[HSE06] glassy La20Al20O60, aluminum-site tellurium (remark: this method failed its lab check; a learned potential made the glass): standard deviation over sites of the +3/+2 transition level above the valence band edge = 0.77 eV, standard deviation over sites of the +2/+1 transition level above the valence band edge = 0.23 eV, standard deviation over sites of the +1/0 transition level above the valence band edge = 0.24 eV, standard deviation over sites of the +3/+1 transition level above the valence band edge = 0.41 eV
[HSE06] glassy Si42.86N57.14, silicon-site vanadium (remark: this method failed its lab check in oxides; a learned potential made the glass): standard deviation over sites of the +1/0 transition level above the valence band edge = 0.61 eV, standard deviation over sites of the 0/-1 transition level above the valence band edge = 0.29 eV